Y$_{5}$AsTe$_{4}$ (space group #139)
functional: r²SCAN+rVV10
band centre from the Fermi level (filled shells, Te 5s): -12.66 eV
electrons per atom (filled shells, Te 5p): 4.5
band centre from the Fermi level (filled shells, Te 5p): -4.34 eV

K2TlBi (space group Pbcm)
functional: r²SCAN+rVV10
band centre from the Fermi level (filled shells, Bi 6s): -9.68 eV
electrons per atom (filled shells, Bi 6p): 4.1
band centre from the Fermi level (filled shells, Bi 6p): -0.79 eV

RbNiPu2S4 (space group Cmcm)
functional: r2SCAN meta-GGA
band centre from the Fermi level (filled shells, Pu 5f): -0.90 eV
electrons per atom (filled shells, S 3p): 4.6
band centre from the Fermi level (filled shells, S 3p): -3.63 eV

K$_{2}$Pd$_{2}$NpS$_{4}$ (space group #12)
functional: r2SCAN meta-GGA
band centre from the Fermi level (filled shells, Np 5f): -0.95 eV
electrons per atom (filled shells, S 3p): 4.7
band centre from the Fermi level (filled shells, S 3p): -3.21 eV

Rb$_{2}$Hg$_{2}$PuTe$_{4}$ (space group #12)
functional: r²SCAN+rVV10
band centre from the Fermi level (filled shells, Pu 5f): -1.01 eV
electrons per atom (filled shells, Te 5s): 1.8
band centre from the Fermi level (filled shells, Te 5s): -11.78 eV
electrons per atom (filled shells, Te 5p): 4.8
band centre from the Fermi level (filled shells, Te 5p): -3.03 eV

LaCr6S8 (space group R-3)
functional: r2SCAN meta-GGA
band centre from the Fermi level (filled shells, S 3p): -4.14 eV

La6SnP2Te3 (space group C2/m)
functional: r²SCAN+rVV10
band centre from the Fermi level (filled shells, Te 5p): -3.52 eV

K$_{2}$TeCl$_{5}$ (space group #63)
functional: r²SCAN+rVV10
band centre from the Fermi level (filled shells, Cl 3p): -3.78 eV

La$_{2}$CuSnS$_{5}$ (space group #36)
functional: r2SCAN meta-GGA
band centre from the Fermi level (filled shells, Sn 5s): -6.36 eV
electrons per atom (filled shells, Sn 5p): 1.7
electrons per atom (filled shells, S 3p): 4.7
band centre from the Fermi level (filled shells, S 3p): -3.42 eV

Rb2Pd2NpTe4 (space group C2/m)
functional: r²SCAN+rVV10
band centre from the Fermi level (filled shells, Np 5f): -0.83 eV
electrons per atom (filled shells, Te 5s): 1.7
band centre from the Fermi level (filled shells, Te 5s): -10.98 eV
electrons per atom (filled shells, Te 5p): 4.5
band centre from the Fermi level (filled shells, Te 5p): -2.55 eV